r²SCAN gives Ti₂Ge in P6̄2m a unit cell volume of 146.2 Å³ and a number of formula units Z of 3.
PET-OMat-S (machine-learned potential) gives InGaO₃ in R3̄ a unit cell volume (hexagonal axes) of 348.7 Å³ and a number of atoms in the cell of 30.
PBE+U predicts that KMnAs₃O₉ in P6̄c2 has a volume of the unit cell (28 atoms) of 464.5 Å³.
PET-OMAD-S (machine-learned potential) predicts that Hg₂Zn₂Se₃Te in Pm has a unit cell volume of 214.6 Å³ and a number of formula units Z of 1.
PBEsol+D3 gives Li₁₂SbAs₃ in Pm3̄m a unit cell volume of 229.1 Å³, a number of atoms in the cell of 16 and a volume per atom of 14.32 Å³.
PET-OMAD-S (machine-learned potential) predicts that CoRu₃Al₄ in Im3̄m has a cell volume V (16 atoms) of 203.6 Å³ and a volume per atom of 12.73 Å³.
LDA gives TlCu₃SeS in C2/m a conventional cell volume of 417.9 Å³ and a number of atoms in the cell of 24.
PBEsol predicts that V4CrMo5 in Amm2 has a volume of the unit cell (Z = 2) of 277.7 Å³.
r²SCAN predicts that SrPtS in Cmc2₁ has a unit-cell volume (Z = 4) of 295.7 Å³ and a volume per atom of 24.64 Å³.
MACE-MPA-0 (machine-learned potential) predicts that NiMn₂SnO₆ in R3 (remark: not the ground state) has a unit cell volume (hexagonal axes, Z = 3) of 331.9 Å³.
PBEsol gives Pb₂CdS₃ in P3̄m1 a cell volume V (Z = 1) of 141.5 Å³.
HSEsol predicts that SrSnTe₂ in R3̄m has a unit cell volume (hexagonal axes, Z = 3) of 408.9 Å³ and a volume per atom of 34.07 Å³.
r²SCAN predicts that LaSc₂In₃Te₆ in Cm has a cell volume V (Z = 2) of 806.5 Å³.
HSE06 gives LuRuIn5 in P4/mmm a cell volume V of 157.3 Å³ and a number of atoms in the cell of 7.
HSE06 gives Se (selenium) in Pm3̄m a unit cell volume of 21.78 Å³ and a number of atoms in the cell of 1.
r²SCAN gives Sc₄CuS₂ in P6₃/mmc a volume of the unit cell (Z = 2) of 271.3 Å³.
LDA predicts that O (oxygen) in P4₂/mnm has a cell volume V (4 atoms) of 48.85 Å³.
MACE-MPA-0 (machine-learned potential) gives lonsdaleite-type tin a unit cell volume of 142.3 Å³ and a number of atoms in the cell of 4.
r²SCAN gives NiPtCuIn in F4̄3m a unit-cell volume (16 atoms) of 230.2 Å³.
r²SCAN predicts that In₃Al₂P₄As in R3m has a unit cell volume (hexagonal axes, 30 atoms) of 720.5 Å³.
PET-OMAD-S (machine-learned potential) gives SnTe (tin monotelluride) in R3m a cell volume V (hexagonal axes, 6 atoms) of 185.8 Å³ and a volume per atom of 30.97 Å³.
PET-MAD-S 1.6 (machine-learned potential) gives tetragonal lead titanium oxide (remark: doubtful: it relaxed to a cell whose proportions differ from the given one's by over 8%) a volume of the unit cell (Z = 1) of 65.36 Å³.
r²SCAN predicts that BaPbLaPO₆ in F4̄3m has a unit cell volume of 549.0 Å³, a number of formula units Z of 4 and a volume per atom of 13.73 Å³.
r2SCAN+rVV10 gives ZrAs₂O₅ in P1̄ a conventional cell volume (Z = 2) of 211.2 Å³ and a volume per atom of 13.20 Å³.
r²SCAN predicts that Sr₂Sc₂Ge₂O in I4/mmm has a volume of the conventional unit cell of 316.0 Å³ and a number of formula units Z of 2.
r2SCAN+rVV10 predicts that NbCo₃ in P6₃mc has a conventional cell volume (Z = 6) of 298.1 Å³.
MACE-MPA-0 (machine-learned potential) gives Lu₂GaAlO₆ in Cm a volume of the conventional unit cell of 255.5 Å³, a number of formula units Z of 2 and a volume per atom of 12.78 Å³.
rev-vdW-DF2 gives Hf₂Ge₂SeS in P4mm a unit-cell volume of 110.1 Å³ and a number of formula units Z of 1.
PBE gives FePd₂PtNi₄ in P4mm a conventional cell volume of 102.7 Å³ and a number of atoms in the cell of 8.
GFN1-xTB (tight binding) predicts that AlInP₂ in Cm has a volume of the unit cell of 569.8 Å³ and a number of atoms in the cell of 24.
rev-vdW-DF2 predicts that cubic Laves phase yttrium dialuminide has a conventional cell volume of 482.6 Å³ and a number of formula units Z of 8.
r²SCAN predicts that UPSe in P4/nmm has a unit cell volume (Z = 2) of 130.6 Å³.